Simulation summary

DFT-r2SCAN gives Y2Co3Ni (space group R-3m) a bulk elastic modulus of 112 GPa.
DFT-PBEsol predicts that Cs$_2$SiCl$_6$ (space group Fm$\bar{3}$m) has a bulk elastic modulus of 12 GPa.
r2SCAN+U predicts that Ni$_7$Fe$_{22}$O$_{40}$ (space group P2) has a bulk elastic modulus of 187 GPa.
r2SCAN+D4 gives Bi$_8$S$_3$ (space group R$\bar{3}$m) a bulk elastic modulus of 34 GPa.
DFT-r2SCAN gives Zr$_3$NiIrPtAl$_3$ (space group P$\bar{6}$) a bulk elastic modulus of 163 GPa.
r2SCAN+rVV10 gives Mg$_3$H$_4$O (space group R$\bar{3}$m) a bulk elastic modulus of 35 GPa.
DFT-PBEsol predicts that Zn$_3$Bi$_2$ (space group P$\bar{3}$m1) has a bulk elastic modulus of 53 GPa.
DFT-PBEsol predicts that Mg3Sn3S2Se4 (space group P-3m1) has a bulk elastic modulus of 60 GPa.
DFT-r2SCAN gives Sc$_4$Pd$_2$CuGa (space group R$\bar{3}$m) a bulk elastic modulus of 105 GPa.
MACE-MPA-0 (machine-learned potential) gives Al$_6$Ge$_5$ (space group R$\bar{3}$c) a bulk elastic modulus of 72 GPa.
r2SCAN+rVV10 predicts that BaHfSe$_2$S (space group P4/mmm) has a bulk elastic modulus of 74 GPa.
DFT-r2SCAN predicts that Ruddlesden-Popper Ba2SnO4 (space group I4/mmm) has a bulk elastic modulus of 110 GPa.
DFT-r2SCAN predicts that Au$_4$AlP$_{10}$ (space group R3m) has a bulk elastic modulus of 93 GPa.
DFT-r2SCAN gives α-Na$_2$S$_2$ a bulk elastic modulus of 30 GPa.
DFT-HSE06 predicts that VMo (space group Fd$\bar{3}$m) has a bulk elastic modulus of 250 GPa.
r2SCAN+rVV10 predicts that MgBeTe$_2$ (space group I$\bar{4}$2d) has a bulk elastic modulus of 48 GPa.
r2SCAN+rVV10 gives La$_6$BiS$_4$ (space group Cmcm) a bulk elastic modulus of 71 GPa.
DFT-r2SCAN predicts that Sc$_4$P$_3$Te (space group P6$_3$/mmc) has a bulk elastic modulus of 93 GPa.
DFT-r2SCAN predicts that CaCu2Ga2 (space group P4/nmm) has a bulk elastic modulus of 79 GPa.
DFT-PBEsol predicts that CaYSe$_2$ (space group P4/mmm) has a bulk elastic modulus of 70 GPa.
MACE-MPA-0 (machine-learned potential) predicts that TiVB$_2$ (space group P2$_1$/c) (superlattice with 2/2 periodicity) has a bulk elastic modulus of 247 GPa.
DFT-r2SCAN predicts that FeCo$_3$Al$_4$ (space group P4/mmm) has a bulk elastic modulus of 163 GPa.
DFT-r2SCAN predicts that Sr$_2$Sn$_3$O$_8$ (space group P6$_3$mc) has a bulk elastic modulus of 107 GPa.
r2SCAN+rVV10 predicts that CsVOCl$_4$ (space group C2) has a bulk elastic modulus of 14 GPa.